Computed values

When PtCu [P4/nmm] is calculated with r2SCAN, the basal-plane resistivity scaling figure of merit (ρ_0λ) is 6.278 10⁻¹⁶ Ω m² and the out-of-plane (c-axis) ρλ product is 12.69 10⁻¹⁶ Ω m². We ran r2SCAN on MnCuGa [P6_3/mmc] and found that its largest sphere-integrated spin magnetic moment is 3.85 μ_B and its energy of the most stable non-altermagnetic spin configuration with respect to the most stable altermagnetic one is -52 meV per magnetic atom. We ran r2SCAN on H in an interstitial site at the interface between TiSi(101) and the Si(001) substrate (1.69×10¹⁴ atoms/cm²) (remark: an idealized interface; this method failed its lab check) and found that its electron Schottky barrier height is 0.40 eV and its Schottky barrier height to p-type material, φ_Bp is 0.38 eV. We ran SOGGA on Na5H4Cl [Immm] and found that its formation energy per atom is -0.5 eV atom⁻¹. We ran r2SCAN on MnFe2Zn6 [C2/m] and found that its single-crystal elastic constant C11 is 209 GPa, its single-crystal elastic constant C12 is 34.3 GPa, its single-crystal elastic constant C13 is 74.9 GPa, its single-crystal elastic constant C22 is 215 GPa, its single-crystal elastic constant C23 is 98.5 GPa and its single-crystal elastic constant C33 is 155 GPa. When SnGe2Te2Se [Cmc2_1] is calculated with r²SCAN + spin-orbit coupling, the VB spin splitting is 12 meV and the CB spin splitting is 1 meV. We ran PBEsol on Ag2GaBSSe3 [P1] (-1% (001) biaxial strain) and found that its total energy per atom referenced to zero strain is 0.925 meV atom⁻¹ and its half-trace of the in-plane stress tensor (compression negative) is -0.732 GPa. We ran r2SCAN on Pd9Te8 [Fm-3m] and found that its magnetic moment per atom is 0.0 Bohr magnetons per atom. When Sr2BiGaO6 [I4/m] is calculated with r²SCAN + spin-orbit coupling (remark: The undoped crystal's own electrons and holes change the coefficient by 10 μV/K or more up to 10¹⁹ per cm³ at 900 K, and the second set's often at heavier doping and lower temperature too. Those values hang on the gap, and on giving electrons and holes the same relaxation time. r2SCAN usually makes a gap too narrow. HSE06 gives these bands a gap of 1.80 eV), the σ_aa/τ at zero doping and T = 600 K is 0.00064 ×10¹⁸ per Ω m s, the σ_aa/τ at zero doping and T = 900 K is 0.029 ×10¹⁸ per Ω m s, the relaxation-time-normalized electrical conductivity of the undoped crystal parallel to the c axis at 600 K is 0.00084 ×10¹⁸ per Ω m s and the relaxation-time-normalized electrical conductivity of the undoped crystal parallel to the c axis at 900 K is 0.038 ×10¹⁸ per Ω m s. We ran optB88-vdW on Rb2AgAuTe2 [P-6m2] and found that its lowest optical-branch frequency at the BZ center (negative for an imaginary mode) is 33.83 cm^-1. We ran r²SCAN+rVV10 on Ba3Al2Bi4 [C2/c] and found that its calculated electronic band gap is 0.7 eV. We ran r²SCAN, against HSE06's band edges on interstitial Cu in MgZrO3 [R3c] and found that its donor ionisation energy (E_C − E_D) is 1.10 eV and its depth of the defect's deepest level from the nearer band edge is 2.76 eV.